Simulation summary

SmPd₂Ga₃ (P6/mmm) by r2SCAN with the coupling to phonons → r2SCAN electronic specific heat coefficient γ, including any spin-orbit correction 7.40 mJ/(mol K²)
ScCoB₄ (Cmmm), spin-orbit: if heavy by r2SCAN with the coupling to phonons → r2SCAN electronic specific heat coefficient γ, including any spin-orbit correction 4.81 mJ/(mol K²)
Ta3Te2 (I4/mmm) by Eliashberg theory (on r2SCAN's linear response, with PBEsol's spin-orbit correction) → r2SCAN electronic specific heat coefficient γ, including any spin-orbit correction 9.43 mJ/(mol K²), anisotropic Eliashberg Tc (r2SCAN, with any spin-orbit correction) 1.8 K, electron-phonon coupling parameter λel-ph 0.55, isotropic Migdal–Eliashberg critical temperature 1.4 K, r2SCAN London penetration depth λL in the clean limit, including any SOC correction 63 nm, clean-limit coherence length (r2SCAN, with any SOC correction) 319 nm
SrPtIn₄ (Cmcm) by Eliashberg theory (on r2SCAN's linear response, with PBEsol's spin-orbit correction) → r2SCAN electronic specific heat coefficient γ, including any spin-orbit correction 6.84 mJ/(mol K²), anisotropic Eliashberg Tc (r2SCAN, with any spin-orbit correction) 0.2 K, r2SCAN electron-phonon coupling constant λ including any spin-orbit correction 0.41, Tc (iso. Eliashberg, r2SCAN, incl. any SOC correction) 0.2 K, r2SCAN London penetration depth λL in the clean limit, including any SOC correction 52 nm, clean-limit coherence length (r2SCAN, with any SOC correction) 3473 nm
hexagonal Pd2Ge (P-62m) by r2SCAN with the coupling to phonons → r2SCAN electronic specific heat coefficient γ, including any spin-orbit correction 1.92 mJ/(mol K²)
Ti2O3 (C2/m), spin-orbit: if heavy by r2SCAN with the coupling to phonons → r2SCAN electronic specific heat coefficient γ, including any spin-orbit correction 3.43 mJ/(mol K²)
CaMg₄Zn₂ (P4₂/mnm) by r2SCAN with the coupling to phonons → r2SCAN electronic specific heat coefficient γ, including any spin-orbit correction 12.52 mJ/(mol K²)
Ti₂BN (Cmcm) by r2SCAN with the coupling to phonons → r2SCAN electronic specific heat coefficient γ, including any spin-orbit correction 4.75 mJ/(mol K²)
InMo₂Se₄ (R3̄m), spin-orbit: if heavy by r2SCAN with the coupling to phonons → r2SCAN electronic specific heat coefficient γ, including any spin-orbit correction 13.62 mJ/(mol K²)
La₂Zn₁₅Al₂ (R3̄m) by r2SCAN with the coupling to phonons → r2SCAN electronic specific heat coefficient γ, including any spin-orbit correction 11.24 mJ/(mol K²)
Sc3Ni4Ge4 (Immm) by r2SCAN with the coupling to phonons → r2SCAN electronic specific heat coefficient γ, including any spin-orbit correction 14.54 mJ/(mol K²)
WMoC₂ (Pmm2) by Eliashberg theory (on r2SCAN's linear response, with PBEsol's spin-orbit correction) → r2SCAN electronic specific heat coefficient γ, including any spin-orbit correction 1.92 mJ/(mol K²), anisotropic Eliashberg Tc (r2SCAN, with any spin-orbit correction) 0.0 K, electron-phonon coupling parameter λel-ph 0.18, isotropic Migdal–Eliashberg critical temperature 0.0 K, λ⟨ω²⟩ (r2SCAN, with any SOC correction) 572 meV², r2SCAN logarithmically averaged phonon energy ħω_log, with the spin-orbit coupling correction if any 43.1 meV; vs experiment: WMoC2 (hexagonal, P-6m2): superconducting temperature 6.8 K (polycrystal, magnetic susceptibility)